| Crystal | Space group | Case | Functional | Remark | Result |
|---|---|---|---|---|---|
| Rb2KTlI4 | P2/m | -2.4% uniaxial strain along [100] | r2SCAN meta-GGA | - | lowest optical phonon at the zone centre (negative if imaginary) 22.17 cm⁻¹; mean electronic relative permittivity 3.142; long-wavelength refractive index (mean over directions) 1.773 |
| CsIrP4O12 | P21 | - | r2SCAN meta-GGA | - | calculated least direct gap with spin-orbit coupling 2.75 eV |
| O3PbRbY | P2_1/m | - | r2SCAN+rVV10 | - | mean Bader basin volume (Rb) 24.2 Å³; mean Bader basin volume (Pb) 24.2 Å³; mean Bader basin volume (Y) 12.7 Å³; mean Bader basin volume (O) 15.9 Å³ |
| H6K2LiN3 | P4_2/m | valence-band holes | HSE06 with spin–orbit coupling | The holes are so heavy that they may hop rather than move in bands, which the calculation assumes | Seebeck coefficient at 600 K (doping 1e+18 per cm³) 826 μV/K; Seebeck coefficient at 600 K (doping 1e+19 per cm³) 627 μV/K; Seebeck coefficient at 600 K (doping 1e+20 per cm³) 429 μV/K; Seebeck coefficient at 600 K (doping 1e+21 per cm³) 230 μV/K |